First-principles data

| Crystal | Space group | System | Theory | Remark | Result |
|---|---|---|---|---|---|
| AlAg₂Ba₆ | Immm, No. 71 | - | r2SCAN | - | states at the Fermi level per eV per atom of its element (Ba 5d) 0.74; states at the Fermi level per eV per atom of its element (Ag 4d) 0.022; states at the Fermi level per eV per atom of its element (Al 3p) 0.88 |
| In₅BAs₆ | Pm, No. 6 | -1% biaxial strain in the (001) plane | PBEsol | - | energy relative to the unstrained cell 2.238 meV/atom; mean in-plane stress, positive in tension -1.248 GPa |
| barite-type barium selenate | - | free holes | HSE06 + spin-orbit coupling | The holes are so heavy that they may hop rather than move in bands, which the calculation assumes | highest power factor over relaxation time (300 K) 11 ×10¹⁰ W/(m K² s); highest power factor over relaxation time (600 K) 13 ×10¹⁰ W/(m K² s); highest power factor over relaxation time (900 K) 13 ×10¹⁰ W/(m K² s) |
| orthorhombic strontium stannate | Pnma, No. 62 | F atom occupying an O lattice site, site 4c at 0.49 0.25 0.57 | r²SCAN with HSE06 band edges | further charges may be stable | transition level above valence band (+1/0) 3.51 eV; transition level below conduction band (+1/0) 0.02 eV |
| Bi₃La | Pm-3m, No. 221 | - | r²SCAN+rVV10 | - | absorption of a small sphere in water (400 to 700 nm) 12 μm²/μm³; absorption of a small sphere in water (700 to 1350 nm) 3.5 μm²/μm³ |
| MgCaSi₂P₄ | I-4, No. 82 | - | r2SCAN | signs depend on the cell's orientation | Pockels coefficient (r63) -1.59 pm/V; Pockels coefficient (r41) -0.68 pm/V; Pockels coefficient (r51) 0.55 pm/V; Pockels coefficient (r13) -0.11 pm/V |
| PtNi₂ | Pnma, No. 62 | - | r2SCAN | - | states at the Fermi level per eV per atom of its element (Ni 3d) 0.73; states at the Fermi level per eV per atom of its element (Pt 5d) 0.36 |
| CuY₄TeSe₂ | P2/m, No. 10 | - | r²SCAN+rVV10 | - | electrons per atom (filled shells, Te 5p) 4.5; band centre from the Fermi level (filled shells, Te 5p) -4.28 eV; electrons per atom (filled shells, Se 4p) 4.6; band centre from the Fermi level (filled shells, Se 4p) -4.69 eV |
| CdBeGe₂As₄ | I-4, No. 82 | - | r²SCAN shifted to the HSE06 gap | - | refractive index at long wavelengths 3.45; electronic permittivity 11.9; refractive index at 589 nm 4.21; birefringence at long wavelengths 0.039; birefringence at 589 nm 0.010; onset of direct absorption at 1 per μm 1.22 eV |
| Ca₄Sb₂S | I4/mmm, No. 139 | - | r²SCAN+rVV10 | - | energy above hull 96 meV/atom; cohesive energy 3.99 eV/atom; density 3.38 g/cm³; formation energy with spin-orbit coupling -1.483 eV/atom |
| MgBa₂As₂ | Cmc2₁, No. 36 | free holes | HSE06 + spin-orbit coupling | - | highest power factor over relaxation time (with a coefficient of at least 100 microvolt per K, 300 K) 4.3 ×10¹⁰ W/(m K² s) |
| alpha-germanium monotelluride | R3m, No. 160 | C atom occupying a Te lattice site | HSE06 | further charges may be stable | transition level above valence band (0/-1) 0.00 eV; transition level below conduction band (0/-1) 0.73 eV; transition level above valence band (-1/-2) 0.00 eV; transition level below conduction band (-1/-2) 0.73 eV |